According to self-consistent phonons (a learned potential corrected by r2SCAN+rVV10, on DFT's structure as the potential relaxed it when warm), Ag2InGaTe4 (space group I-4) has a dynamical stabilization temperature (SCPH, r2SCAN-corrected potential) of 0.0 K, a σ^A (300 K, SCPH, r2SCAN-corrected MLIP, no zero-point motion) of 0.29, a lowest static phonon frequency among unit-cell-doubling modes at 300 K from SCPH using an r²SCAN-corrected interatomic potential of 23 cm-1, a static frequency of the lowest Γ-point optical phonon at 300 K from SCPH with an r2SCAN-corrected potential of 24 cm-1, a SCPH static frequency of the lowest Γ-point optical mode (if polar) at 300 K with an r2SCAN-corrected MLIP of 24 cm-1 and a static frequency of the softest supercell mode at 300 K from SCPH with an r2SCAN-corrected MLIP of 20 cm-1.